{"formula": "C9H13NO4", "sg": "Cc", "xc": "r²SCAN+rVV10 shifted to the HSE06 gap", "n(0)": 1.72, "ion-clamped dielectric constant": 2.95, "refractive index n (λ = 589 nm)": 1.76, "birefringence Δn at long wavelengths": 0.196, "birefringence at 589 nm": 0.231, "Abbe value": 22}
{"formula": "Sr2Ca2Bi2Se", "sg": "I4/mmm", "xc": "r²SCAN shifted to the HSE06 gap + SOC", "n(0)": 3.32, "ion-clamped dielectric constant": 11.0, "refractive index n (λ = 589 nm)": 3.62, "birefringence Δn at long wavelengths": 0.194, "birefringence at 589 nm": 0.194, "photon energy hν at the 1 per micron onset of direct absorption [eV]": 0.75}
{"formula": "Li4CrO4", "sg": "Cmcm", "xc": "r²SCAN+U shifted to the HSE06 gap", "n(0)": 1.80, "ion-clamped dielectric constant": 3.25, "refractive index n (λ = 589 nm)": 1.84, "birefringence Δn at long wavelengths": 0.082, "birefringence at 589 nm": 0.094, "Abbe value": 27}
{"formula": "Y3Ag4AsS8", "sg": "R-3m", "xc": "r²SCAN shifted to the HSE06 gap", "n(0)": 3.01, "ion-clamped dielectric constant": 9.06, "refractive index n (λ = 589 nm)": 3.62, "birefringence Δn at long wavelengths": 0.212, "birefringence at 589 nm": 0.463, "photon energy hν at the 1 per micron onset of direct absorption [eV]": 1.63}
{"formula": "Ba2MnZrO6", "sg": "Fm-3m", "xc": "r²SCAN+U shifted to the HSE06 gap", "n(0)": 2.25, "ion-clamped dielectric constant": 5.07, "refractive index n (λ = 589 nm)": 2.34, "Abbe value": 17, "photon energy hν at the 1 per micron onset of direct absorption [eV]": 3.70, "calculated absorption onset relative to the band gap [eV]": 0.22}
{"formula": "Ti2Ru3Sb2", "sg": "R3m", "xc": "r²SCAN shifted to the HSE06 gap", "n(0)": 4.64, "ion-clamped dielectric constant": 21.5, "refractive index n (λ = 589 nm)": 6.78, "birefringence Δn at long wavelengths": 0.044, "birefringence at 589 nm": 0.186, "photon energy hν at the 1 per micron onset of direct absorption [eV]": 1.44}
{"formula": "BaCeO3", "sg": "Pm-3m", "xc": "r²SCAN shifted to the HSE06 gap", "n(0)": 2.03, "ion-clamped dielectric constant": 4.11, "refractive index n (λ = 589 nm)": 2.08, "Abbe value": 29, "photon energy hν at the 1 per micron onset of direct absorption [eV]": 4.92, "calculated absorption onset relative to the band gap [eV]": 0.65}
{"formula": "Li2MgFeF6", "sg": "P1", "xc": "r²SCAN+U shifted to the HSE06 gap", "n(0)": 1.44, "ion-clamped dielectric constant": 2.06, "refractive index n (λ = 589 nm)": 1.44, "birefringence Δn at long wavelengths": 0.003, "birefringence at 589 nm": 0.003, "Abbe value": 92}
{"formula": "titanium disulphide", "sg": "R-3m", "measured": "TiS2 (P-3m1): refractive index = 3.79 (at 589 nm, only one index listed), electronic permittivity = 13.7 (in the basal plane, infrared reflectivity)", "xc": "r²SCAN+rVV10 shifted to the HSE06 gap", "n(0)": 3.62, "ion-clamped dielectric constant": 13.1, "refractive index n (λ = 589 nm)": 4.22, "birefringence Δn at long wavelengths": 1.100, "birefringence at 589 nm": 0.676, "photon energy hν at the 1 per micron onset of direct absorption [eV]": 1.14}
{"formula": "V5O12", "sg": "P21/c", "xc": "r²SCAN+U shifted to the HSE06 gap", "n(0)": 2.30, "ion-clamped dielectric constant": 5.31, "refractive index n (λ = 589 nm)": 2.62, "birefringence Δn at long wavelengths": 0.077, "birefringence at 589 nm": 0.488, "photon energy hν at the 1 per micron onset of direct absorption [eV]": 2.00}
{"formula": "LiCrV(PO4)2(OH)2", "sg": "P1", "xc": "r²SCAN+U shifted to the HSE06 gap", "n(0)": 1.87, "ion-clamped dielectric constant": 3.50, "refractive index n (λ = 589 nm)": 1.95, "birefringence Δn at long wavelengths": 0.116, "birefringence at 589 nm": 0.170, "photon energy hν at the 1 per micron onset of direct absorption [eV]": 2.60}
{"formula": "Na2LaYTe4", "sg": "P2/m", "xc": "r²SCAN+rVV10 shifted to the HSE06 gap", "n(0)": 2.60, "ion-clamped dielectric constant": 6.74, "refractive index n (λ = 589 nm)": 2.94, "birefringence Δn at long wavelengths": 0.153, "birefringence at 589 nm": 0.268, "photon energy hν at the 1 per micron onset of direct absorption [eV]": 2.71}